Calculated properties

We ran r²SCAN on Y2Fe3Al14 (space group No. 194) and found that its plasma frequency ω_p is 2.11 eV, its Fermi-surface rms average of v_F is 2.62 ×10⁵ m/s, its ρ·λ is 32.2 ×10⁻¹⁶ Ω m², its minimum plasma energy ħω_p is 2.01 eV, its maximum plasma energy ħω_p is 2.30 eV and its resistivity scaling figure of merit ρλ for the best axis is 27.7 ×10⁻¹⁶ Ω m².

When Nb14MoRh (space group No. 123) is calculated with r²SCAN, the hyperbolic bandwidth is 0.00 eV and the average imaginary part of the interband relative permittivity (800–2500 nm) is 40.

We ran r²SCAN on CoTeO4 (space group No. 14) and found that its calculated density is 6.24 g/cm^3, its energy above the convex hull of competing phases is 22 meV per atom and its atomization energy per atom is 4.20 eV atom⁻¹.

We ran r²SCAN with HSE06 band edges on Ag(Sn) in Ag2BeSnS4 (space group No. 82) (in the growth regime where the defect forms most readily) and found that its charge-state -2 formation energy (E_F at the VB maximum) is 4.32 eV and its charge-state -3 formation energy (E_F at the VB maximum) is 6.42 eV.

When Cu2ZnGeSe2S2 (space group No. 42) (at 300 kelvin) is calculated with r²SCAN, the single-grain lattice thermal conductivity κ_l (a axis, 100 nm grain) is 3.1 W/m-K, the κ_L along b in a single 100 nm grain is 3.2 W/m-K and the κ_L ∥ c (within one 100 nm grain) is 2.3 W/m-K.

We ran r²SCAN+rVV10 on CuS2F (space group No. 20) and found that its mean onsite force constant of the copper atoms is 137 N/m, its mean onsite force constant of the sulfur atoms is 199 N/m and its mean onsite force constant of the fluorine atoms is 86 N/m.

We ran r²SCAN+rVV10 on C13H15NO3 (space group No. 2) and found that its average QTAIM charge of C is 0.29 e, its average QTAIM charge of H is 0.08 e, its average QTAIM charge of O is -1.21 e and its average QTAIM charge of N is -1.36 e.

When Cu6NbVTe8 (space group P-42m) is calculated with r²SCAN+rVV10, the Bader volume averaged over Cu sites is 15.9 Å³, the Bader volume averaged over Nb sites is 15.8 Å³, the Bader volume averaged over V sites is 11.7 Å³ and the Bader volume averaged over Te sites is 35.4 Å³.